{"formula": "GaN (gallium nitride)", "case": "V_Ga–Mg_Ga pair", "xc": "HSE06", "remark": "the host may rearrange around Mg_Ga–v_Ga(+1); Mg_Ga–v_Ga can rearrange into a lower defect", "pair binding energy (energy cost of separating the pair) for Mg_Ga⁰ + V_Ga⁺ -> (Mg_Ga–V_Ga)⁺ [eV]": 1.46}
{"formula": "NH4LiBeF4", "sg": "No. 33", "xc": "r2SCAN", "average Li vibrational frequency ω_av [cm^-1]": 458, "average Be vibrational frequency ω_av [cm^-1]": 719, "average N vibrational frequency ω_av [cm^-1]": 623, "average H vibrational frequency ω_av [cm^-1]": 1746, "average F vibrational frequency ω_av [cm^-1]": 283}
{"formula": "Mg2ZnAs2", "sg": "No. 156", "xc": "G0W0 with spin-orbit coupling", "calculated E_gap [eV]": 1.36}
{"formula": "(100)-oriented LaMnSi surface", "sg": "No. 62", "xc": "r2SCAN", "surface energy [J/m^2]": 1.28}
{"formula": "Cs4Na2Li2TeSe3", "sg": "No. 42", "case": "at 6 gigapascals", "xc": "B3LYP", "mean atomic volume [Å³ per atom]": 28.3}
{"formula": "TaCl2F2", "sg": "Immm", "xc": "r2SCAN", "electronic band gap at the r2SCAN level without SOC [eV]": 2.25}
{"formula": "Cs2Cd2Te2S", "sg": "C2/m", "xc": "r2SCAN+rVV10", "electron mass parallel to the b-axis [m_e]": 0.21, "effective mass m_n* for electrons 7° away from the a axis [m_e]": 0.48, "electron effective mass along a direction 7° from the reciprocal axis c* [m_e]": 3.8}
{"formula": "Ba2GaSbO", "sg": "P21/m", "case": "at 300 K", "xc": "r2SCAN+rVV10", "frequency at 50% cumulative lattice thermal conductivity for 100 nm grains [cm^-1]": 48, "frequency at 90% cumulative lattice thermal conductivity for 100 nm grains [cm^-1]": 102}
{"formula": "PuH2 (plutonium dihydride)", "sg": "No. 225", "xc": "r2SCAN", "density of electronic states at ε_F [per eV per atom]": 0.016}
{"formula": "(02-21)-oriented BaGe7P12 surface", "sg": "No. 148", "case": "a half layer of Ge termination above P", "xc": "r2SCAN", "directionally averaged tensile surface stress [N/m]": 0.7}
{"formula": "KAsF6", "sg": "R-3", "case": "holes", "xc": "r2SCAN + spin-orbit coupling", "remark": "The holes are so heavy that they may hop rather than move in bands, which the calculation assumes", "largest ratio of power factor to scattering time at 300 K [×10¹⁰ W/(m K² s)]": 7.9, "largest ratio of power factor to scattering time at 600 K [×10¹⁰ W/(m K² s)]": 9.5, "largest ratio of power factor to scattering time at 900 K [×10¹⁰ W/(m K² s)]": 9.3}
{"formula": "Ti5IrZn4", "sg": "No. 123", "xc": "r2SCAN", "mean net atomic charge of Ti from Bader analysis [e]": 1.20, "mean net atomic charge of Ir from Bader analysis [e]": -1.83, "mean net atomic charge of Zn from Bader analysis [e]": -1.04}
{"formula": "Hf6FeSb2", "sg": "P-62m", "xc": "r2SCAN", "formation enthalpy [eV per atom]": -0.44}
{"formula": "KFeMo2O8", "sg": "No. 15", "xc": "r2SCAN+U", "elastic stiffness constant C44 [GPa]": 15.4, "elastic stiffness constant C55 [GPa]": 18.4, "elastic stiffness constant C66 [GPa]": 26.5, "elastic stiffness constant C15 [GPa]": -0.8, "elastic stiffness constant C25 [GPa]": -7.4, "elastic stiffness constant C35 [GPa]": 1.5}
{"formula": "(111)-oriented Sc3AlO surface", "sg": "No. 221", "case": "O termination above Sc3Al and, on the other side, Sc3Al termination above O", "xc": "r2SCAN", "average surface energy [J/m^2]": 1.44, "tensile surface stress averaged over both faces and all in-plane directions [N/m]": 0.5}
{"formula": "C14H13N3O2S", "sg": "No. 2", "xc": "r2SCAN+rVV10", "n(N 2p) per atom summed over filled states": 3.2, "VBM-referenced center of mass of the occupied N 2p partial DOS [eV]": -4.87, "n(S 3p) per atom summed over filled states": 3.8, "VBM-referenced center of mass of the occupied S 3p partial DOS [eV]": -4.28}
{"formula": "Ba3LaAl8", "sg": "No. 160", "xc": "r2SCAN", "n(Ba 5p) per atom summed over filled states": 5.9, "occupied Ba 5p band centre relative to E_F [eV]": -13.55, "n(La 5d) per atom summed over filled states": 2.4, "occupied La 5d band centre relative to E_F [eV]": -1.98, "n(La 4f) per atom summed over filled states": 0.2, "occupied La 4f band centre relative to E_F [eV]": -1.20}
{"formula": "c-boron nitride", "case": "H_i–H_i pair", "xc": "r2SCAN", "transition level (2+/0) above E_v [eV]": 1.38}
{"formula": "Rh2InGe", "sg": "No. 59", "xc": "r2SCAN", "remark": "metallic, and in good metals electrons carry most of the heat", "B/G": 2.92, "speed of longitudinal sound waves [km s⁻¹]": 4.77, "transverse elastic wave velocity v_t [km s⁻¹]": 2.32, "average sound velocity [km s⁻¹]": 2.60, "Debye temperature θ_D [K]": 300, "minimum phonon thermal conductivity [W/m·K]": 0.79}
{"formula": "Tl2PuO2F4", "sg": "No. 12", "xc": "r2SCAN+U", "site-projected magnetic moment of Pu [Bohr magnetons]": 1.67, "site-projected magnetic moment of O [Bohr magnetons]": -0.11}
{"formula": "α-silver metavanadate", "xc": "r2SCAN", "hole effective mass along a direction 25° from [101] [m_e]": 1.2, "hole effective mass along a direction 11° from [10−1] [m_e]": 3.7, "b-axis hole effective mass [m_e]": 4.4}
{"formula": "CaZnO2", "sg": "No. 33", "case": "N_O center, Wyckoff site 4a, (x, y, z) = (0.1, 0.14, 0.45), atomic chemical potentials minimizing the defect formation energy", "xc": "r2SCAN with HSE06 band edges", "defect formation energy at mid-gap [eV]": 2.61}
{"formula": "bcc Fe", "sg": "Im-3m", "xc": "r2SCAN", "average linear thermal expansion coefficient at 100 K [ppm/°C]": 6.4, "average linear thermal expansion coefficient at 200 K [ppm/°C]": 10.6, "average linear thermal expansion coefficient at 300 K [ppm/°C]": 11.9, "average linear thermal expansion coefficient at 400 K [ppm/°C]": 12.4, "average linear thermal expansion coefficient at 500 K [ppm/°C]": 12.7, "average linear thermal expansion coefficient at 700 K [ppm/°C]": 13.0, "observed": "linear thermal expansion coefficient 12 10⁻⁶/K (bcc, 298 K)"}
{"formula": "ZnAuF5", "sg": "No. 2", "xc": "r2SCAN", "ε_s": 5.8}
{"formula": "C11H16Cl3N5Pd", "sg": "P-1", "case": "Se on Cl's site, site 2i at 0.05 0.89 0.79", "xc": "r2SCAN+rVV10 with HSE06 band edges", "donor level (+/0) above E_v [eV]": 0.38, "donor level (+/0) below E_c [eV]": 3.48, "acceptor level (0/-) above E_v [eV]": 2.21, "acceptor level (0/-) below E_c [eV]": 1.66}
{"formula": "Rb2Pd(IO3)6", "sg": "R-3", "xc": "r2SCAN", "n(Rb 4p) per atom summed over filled states": 6.0, "VBM-referenced center of mass of the occupied Rb 4p partial DOS [eV]": -7.95, "n(Pd 4d) per atom summed over filled states": 7.9, "VBM-referenced center of mass of the occupied Pd 4d partial DOS [eV]": -3.43, "n(I 5p) per atom summed over filled states": 2.3, "VBM-referenced center of mass of the occupied I 5p partial DOS [eV]": -4.88}
{"formula": "Sc4InGaC2", "sg": "No. 187", "xc": "r2SCAN", "magnitude of e²qQ/h at the Ga site [MHz]": 86.7, "maximum gallium nuclear quadrupole resonance (NQR) frequency [MHz]": 43.4, "main component V_zz of the EFG tensor at C [×10²¹ V/m²]": 0.51, "C-site field-gradient asymmetry parameter": 0.00}
{"formula": "NiRhIr", "sg": "No. 44", "xc": "HSE06", "calculated E_gap [eV]": 0.00}
{"formula": "Amm2 KNbO3(010) on I4/mmm Bi2O2Te(103)", "xc": "r2SCAN+rVV10", "interfacial work of separation [J/m^2]": 0.918, "shortest film–substrate distance [Å]": 1.93, "dipole potential step across the interface [eV]": 0.206}
{"formula": "Co3InB", "sg": "No. 221", "xc": "r2SCAN", "magnetization M [μB per atom]": 0.00}
{"formula": "Sr2ZnO3", "sg": "No. 15", "case": "300 K", "xc": "r2SCAN", "lattice thermal conductivity [W/m·K]": 2.0, "κ_lat without phonon-isotope scattering [W/m·K]": 2.0, "κ_lat (grain size 100 nm) [W/m·K]": 1.7, "lattice thermal diffusivity [mm²/s]": 0.86, "constant-volume volumetric heat capacity ρc_v [MJ/(m³ K)]": 2.37, "heat-capacity-weighted anharmonic linewidth (% of frequency)": 4.3}
{"formula": "Bi2Ge2Se5", "sg": "No. 164", "case": "hole-type charge carriers", "xc": "r2SCAN + spin-orbit coupling", "remark": "The undoped crystal's own electrons and holes change the coefficient by 10 μV/K or more up to 10¹⁹ per cm³ at 600 K and up to 10²⁰ at 900 K, and the second set's often at heavier doping and lower temperature too. Those values hang on the gap, and on giving electrons and holes the same relaxation time. r2SCAN usually makes a gap too narrow. HSE06 gives these bands a gap of 0.39 eV", "maximum S²σ/τ at 300 K for abs(S) ≥ 100 μV/K [×10¹⁰ W/(m K² s)]": 22}